With PBEsol, we obtain for monoclinic Mg3Se2S [No. 8] a volume of the conventional unit cell of 298.7 Å³, a number of atoms in the cell of 12 and a volume per atom of 24.89 Å³.
With r2SCAN, we obtain for Cs2AgInCl6 double perovskite [Fm-3m] a conventional cell volume of 1161 Å³, a number of formula units Z of 4 and a volume per atom of 29.01 Å³.
With r²SCAN+U, we obtain for trigonal Mo2FeRbO8 [No. 147] a unit-cell volume (Z = 1) of 206.0 Å³.
Calculations on triclinic Al2Ca5Si3O14 [No. 1] with r2SCAN yield a conventional cell volume (Z = 1) of 323.8 Å³.
Calculations on rhombohedral Mn3Na2Br6Cl2 [No. 166] with r²SCAN+U+rVV10 yield a conventional cell volume (hexagonal axes) of 1067 Å³, a number of formula units Z of 3 and a volume per atom of 27.35 Å³.
With r²SCAN+rVV10, we obtain for orthorhombic Ga2PbTe4 [No. 66] a unit cell volume of 889.6 Å³, a number of formula units Z of 4 and a volume per atom of 31.77 Å³.
With WC, we obtain for hexagonal close-packed Li a cell volume V of 40.60 Å³ and a number of atoms in the cell of 2.
With LDA, we obtain for tetragonal RhCo4Ir3 [No. 99] a volume of the unit cell (8 atoms) of 95.21 Å³.
With PET-OMAD-S (machine-learned potential), we obtain for cubic RuNbWTa [No. 216] a cell volume V (16 atoms) of 253.9 Å³ and a volume per atom of 15.87 Å³.
With B3LYP, we obtain for cubic La3Te4 [No. 220] a unit-cell volume (28 atoms) of 956.2 Å³.
Calculations on tetragonal HfGeO4 [No. 141] with HSE06 yield a unit cell volume (Z = 4) of 278.6 Å³.
With PET-OMat-S (machine-learned potential), we obtain for orthorhombic Cd2Mg5Se7 [No. 71] a unit cell volume of 610.0 Å³, a number of formula units Z of 2 and a volume per atom of 21.78 Å³.
With r²SCAN+U, we obtain for marinite Li2CoS2O8 a cell volume of 300.0 Å³ and a number of atoms in the cell of 26.
With PET-OMAD-S (machine-learned potential), we obtain for rock-salt ZrN [No. 225] a unit cell volume of 94.22 Å³ and a number of atoms in the cell of 8.
With BEEF-vdW, we obtain for tetragonal Ni2PdRhGe2 [No. 99] a cell volume V (6 atoms) of 82.50 Å³.
Calculations on orthorhombic Ti3TaC2Si2 [No. 25] with PBEsol yield a cell volume of 107.9 Å³, a number of formula units Z of 1 and a volume per atom of 13.49 Å³.